tetragonal Cu₂ZrSi₂ [I4/mmm, tetragonal] | DFT-r2SCAN | formation enthalpy -0.50 eV atom⁻¹